According to DFT (r2SCAN), monoclinic NdH(BH4)2 in No. 8 has a conventional cell volume of 252.0 Å³ and a number of formula units Z of 2.

According to DFT (r2SCAN), Ta$_{6}$WRu$_{3}$ in P2$_{1}$/m has a conventional cell volume of 326.2 Å³, a number of formula units Z of 2 and a volume per atom of 16.31 Å³.

At the r2SCAN+rVV10 level, AgCuZnSiTe$_{4}$ in I$\bar{4}$ shows a conventional cell volume (16 atoms) of 444.0 Å³.

According to DFT (PBE), Sn2Ge7Si3 in P3m1 has a conventional cell volume of 297.9 Å³, a number of atoms in the cell of 12 and a volume per atom of 24.83 Å³.

At the MACE-MPA-0+D3(BJ) (machine-learned potential) level, Al$_{2}$AsSb in P3m1 shows a conventional cell volume of 102.1 Å³, a number of formula units Z of 1 and a volume per atom of 25.53 Å³.

According to r2SCAN+rVV10, ilmenite-type CuVO$_{3}$ in R$\bar{3}$ has a conventional cell volume (hexagonal axes, Z = 6) of 292.5 Å³.

At the DFT (r2SCAN) level, brookite (titanium dioxide) shows a conventional cell volume (24 atoms) of 258.5 Å³.

At the r2SCAN+D3(BJ) level, Al$_{2}$SeSCl$_{2}$ in Pm shows a conventional cell volume (Z = 1) of 146.3 Å³.

At the DFT (PBE) level, ZrHf$_{3}$Si$_{4}$ in Pmm2 shows a conventional cell volume of 143.6 Å³, a number of formula units Z of 1 and a volume per atom of 17.95 Å³.

According to r2SCAN+rVV10, Zr$_{2}$O$_{2}$SeS in P4/nmm has a conventional cell volume (Z = 2) of 183.7 Å³.

According to DFT (PBE), TiTa in Pm$\bar{3}$m has a conventional cell volume of 35.06 Å³ and a number of atoms in the cell of 2.

At the r2SCAN+rVV10 level, CoIn$_{2}$Te$_{4}$ in I$\bar{4}$2m shows a conventional cell volume of 464.0 Å³ and a number of formula units Z of 2.

At the r2SCAN+rVV10 level, Hg$_{2}$CdO$_{2}$(SO$_{4}$) in P$\bar{1}$ shows a conventional cell volume (Z = 2) of 288.0 Å³.

According to GFN1-xTB (tight binding), NbS$_{2}$ (niobium disulfide) in P$\bar{3}$m1 has a conventional cell volume of 45.97 Å³ and a number of formula units Z of 1.

At the DFT (PBEsol) level, Mo$_{2}$WO$_{9}$ in P$\bar{3}$m1 shows a conventional cell volume (Z = 1) of 163.6 Å³ and a volume per atom of 13.63 Å³.

According to DFT (r2SCAN), Ba$_{2}$SrZn in P4mm has a conventional cell volume (Z = 1) of 186.6 Å³.

At the DFT (PBE) level, InSc$_{3}$N$_{4}$ in P4/mmm shows a conventional cell volume of 95.51 Å³ and a number of formula units Z of 1.

According to r2SCAN+rVV10, Na$_{2}$LiNbS$_{4}$ in I$\bar{4}$ has a conventional cell volume of 400.8 Å³ and a number of formula units Z of 2.

According to DFT (PBE), CaCdF$_{4}$ in Cmmm has a conventional cell volume (Z = 2) of 195.4 Å³.

At the PET-OMat-S (machine-learned potential) level, As$_{2}$InSe$_{4}$Cl in C2/m shows a conventional cell volume (Z = 2) of 417.3 Å³.

At the DFT (PBEsol) level, NiAs-type PtSn shows a conventional cell volume (Z = 2) of 80.15 Å³.

According to PET-OMat-S (machine-learned potential), Zr$_{2}$N$_{2}$Te in Immm has a conventional cell volume (10 atoms) of 198.1 Å³.

At the DFT (r2SCAN) level, SrTiO$_{3}$ (STO) in Imma shows a conventional cell volume of 238.4 Å³ and a number of atoms in the cell of 20.

At the AM05 level, MoN$_{2}$ (molybdenum dinitride) in P6$_{3}$/mmc shows a conventional cell volume of 56.02 Å³, a number of atoms in the cell of 6 and a volume per atom of 9.337 Å³.

At the DFT (r2SCAN) level, Pb$_{8}$Ti$_{8}$O$_{23}$ in Pmm2 shows a conventional cell volume of 532.7 Å³ and a number of atoms in the cell of 39.

According to rSCAN, YGaO$_{3}$ in Pm$\bar{3}$m has a conventional cell volume (Z = 1) of 55.80 Å³.

At the hybrid DFT (HSE06) level, Fr$_{2}$Ga$_{2}$P$_{2}$O in C2/m shows a conventional cell volume of 366.7 Å³, a number of formula units Z of 2 and a volume per atom of 26.19 Å³.

According to DFT (r2SCAN), MgLi$_{2}$SiS$_{4}$ in Aem2 has a conventional cell volume (32 atoms) of 652.4 Å³.

According to DFT (r2SCAN), LiPt3Be2 in P4/mmm has a conventional cell volume of 69.66 Å³ and a number of atoms in the cell of 6.

According to rev-vdW-DF2, Ge$_{4}$SSe$_{3}$ in Pm has a conventional cell volume of 183.4 Å³ and a number of formula units Z of 1.

According to DFT-LDA, TaPt3SSe7 in P3m1 has a conventional cell volume of 242.2 Å³ and a number of formula units Z of 1.

According to r2SCAN+rVV10, TlAuCl4 in C2/c has a conventional cell volume (24 atoms) of 652.1 Å³.